DFT results

compound, symmetry, case, method, remark, Seebeck coefficient at 300 K (doping 1e+18 per cm³) [μV/K], Seebeck coefficient at 300 K (doping 1e+19 per cm³) [μV/K], Seebeck coefficient at 300 K (doping 1e+20 per cm³) [μV/K], Seebeck coefficient at 300 K (doping 1e+21 per cm³) [μV/K]
YbZnSn, P6_3mc, n-type carriers, r2SCAN+SOC, "The undoped crystal's own electrons and holes change the coefficient by 10 μV/K or more up to 10²¹ per cm³ at 300 K, up to 10²¹ at 600 K and up to 10²¹ at 900 K, and the second set's often at heavier doping and lower temperature too. Those values hang on the overlap, and on giving electrons and holes the same relaxation time. r2SCAN can close a real gap", -58, -57, -56, -44